Calculated properties

formula	space group	theory	main component V_zz of the EFG tensor at Sn [×10²¹ V/m²]	EFG asymmetry parameter η at the Sn site
Au4Ga3Sn	#25	r²SCAN	-6.65	0.31